Within r2SCAN, TaZr4B2 (space group No. 11) is found to have a density of 7.93 g/cm³, an energy above competing phases of 40 meV/atom, a cohesive energy of 6.60 eV/atom and a states at Fermi level of 0.53 per eV per atom.
Within r²SCAN+rVV10, HgNaBr3 (space group No. 62) is found to have a density of 5.06 g/cm³, an energy above competing phases of 49 meV/atom and a cohesive energy of 2.26 eV/atom.
Pd37Se6 (space group No. 38) was studied in r²SCAN+rVV10, where its density equals 10.35 g/cm³, its energy above competing phases equals 43 meV/atom, its cohesive energy equals 4.28 eV/atom and its states at Fermi level equals 1.07 per eV per atom.
URh2Ge2 (space group I4/mmm) was studied in r2SCAN, where its density equals 11.1 g/cm³.